DFT results

Q: What does WC give for Pb4SeS3 (space group Pm-3m) (remark: doubtful: it includes the strain energy of another functional's geometry)?
A: The mixing enthalpy with respect to Fm-3m PbSe and Fm-3m PbS is 10.34 meV atom⁻¹.